At the r2SCAN level, orthorhombic CaYRh₂In₄ (Amm2) shows an avg. Bader charge (Ca) of 1.36 e, an avg. Bader charge (Y) of 1.67 e, an avg. Bader charge (Rh) of -1.33 e and an avg. Bader charge (In) of -0.09 e.
According to r2SCAN+U, monoclinic Mg₂Mn(PO₄)₂ (P2₁/c) has an avg. Bader charge (Mg) of 1.77 e, an avg. Bader charge (Mn) of 1.62 e, an avg. Bader charge (P) of 3.89 e and an avg. Bader charge (O) of -1.62 e.
At the r2SCAN level, tetragonal ZrNiCu (I4mm) shows an avg. Bader charge (Zr) of 1.51 e, an avg. Bader charge (Ni) of -0.86 e and an avg. Bader charge (Cu) of -0.65 e.
According to r2SCAN, Nb3Sb2S6 (P63/mcm) has an avg. Bader charge (Nb) of 1.59 e, an avg. Bader charge (Sb) of 0.50 e and an avg. Bader charge (S) of -0.96 e.
At the r2SCAN level, TaNi2B2 (I4/mmm) shows an avg. Bader charge (Ta) of 1.71 e, an avg. Bader charge (Ni) of -0.17 e and an avg. Bader charge (B) of -0.69 e.
At the r2SCAN+rVV10 level, rhombohedral La₄C₂S (R-3m) shows an avg. Bader charge (La) of 1.37 e, an avg. Bader charge (C) of -2.01 e and an avg. Bader charge (S) of -1.43 e.
According to r2SCAN, orthorhombic Rh₃AuZn₄ (Pmmm) has an avg. Bader charge (Rh) of -0.48 e, an avg. Bader charge (Au) of -0.57 e and an avg. Bader charge (Zn) of 0.50 e.
According to r2SCAN, K2BaZn3F12 (R-3m) has an avg. Bader charge (K) of 0.93 e, an avg. Bader charge (Ba) of 1.74 e, an avg. Bader charge (Zn) of 1.67 e and an avg. Bader charge (F) of -0.72 e.